Simulation summary

When Cs$_{2}$AgF$_{5}$ [C2/m] is calculated with r²SCAN, the unit-cell volume (Z = 2) is 325.8 Å³ and the volume per atom is 20.36 Å³.

We ran r2SCAN+D3(BJ)-ATM on Y$_{2}$CdMgAs$_{2}$O$_{2}$ [P$\bar{4}$m2] and found that its unit-cell volume is 147.1 Å³ and its number of formula units Z is 1.

We ran HSE on LaPt$_{2}$Si$_{2}$ [I4/mmm] and found that its unit-cell volume (10 atoms) is 182.0 Å³.

We ran r²SCAN on LaYSiPoO4 [Pbcm] and found that its unit-cell volume is 520.3 Å³ and its number of formula units Z is 4.

We ran r²SCAN on TlLaSe2 [R-3m] and found that its unit-cell volume (hexagonal axes, Z = 3) is 388.8 Å³.

We ran HSE on Rb$_{4}$Cd$_{4}$O$_{2}$Se$_{3}$S [P1] and found that its unit-cell volume (14 atoms) is 382.6 Å³.

We ran r²SCAN on InAl$_{3}$AsP$_{3}$ [Cm] and found that its unit-cell volume is 356.2 Å³ and its number of formula units Z is 2.

We ran r2SCAN+rVV10 on Ba$_{2}$BeBiN [P4$_{2}$/m] and found that its unit-cell volume (Z = 2) is 394.4 Å³.